Computed values

1. Rb2CO3 [P2_1/c]: r2SCAN+rVV10 density 3.71 g/cm³, energy above competing phases -285 meV/atom, cohesive energy 4.92 eV/atom; vs experiment: density = 3.47 g/cm³
2. Li6CeU2N6 [P-3]: DFT (r2SCAN) formation energy -1.15 eV per atom